{"formula": "GeS (100) covered by Sc₂C (0001)", "xc": "r²SCAN+rVV10", "minimum distance across the interface d_min [Å]": 2.53, "interfacial dipole energy [eV]": 0.0580}